Task: estimate the r²SCAN+rVV10 with HSE06 band edges result for a Ga vacancy (V<sub>Ga</sub>) in monoclinic Ga<sub>2</sub>Te<sub>3</sub> (space group Cc) (on the 4a site, fractional coordinates 0, 0.09, 0).
Answer: free-to-bound emission linewidth at room temperature (hole capture in charge state -3) 0.20 eV